Formula, Symmetry, Theory, Result
LaIrGa4, #63, DFT-r2SCAN, gallium 4s occupation number per atom 1.1; barycentre of the filled part of the Ga 4s band referenced to the Fermi energy -6.27 eV; gallium 4p occupation number per atom 1.9; barycentre of the filled part of the Ga 4p band referenced to the Fermi energy -3.30 eV
Ca3Ni2Zn2P4, P-3m1, DFT-r2SCAN, nickel 3d occupation number per atom 9.0; barycentre of the filled part of the Ni 3d band referenced to the Fermi energy -1.58 eV; zinc 3d occupation number per atom 10; barycentre of the filled part of the Zn 3d band referenced to the Fermi energy -7.33 eV; phosphorus 3p occupation number per atom 4.6; barycentre of the filled part of the P 3p band referenced to the Fermi energy -3.01 eV
Sr6Ge2ON, Fm-3m, r2SCAN+rVV10, nitrogen 2p occupation number per atom 4.9; barycentre of the filled part of the N 2p band referenced to the Fermi energy -1.10 eV
ZnGe(SO4)3, #161, DFT-r2SCAN, sulfur 3p occupation number per atom 1.2; centroid of the occupied S 3p PDOS (E_VBM = 0) -6.35 eV; oxygen 2p occupation number per atom 4.9; centroid of the occupied O 2p PDOS (E_VBM = 0) -3.09 eV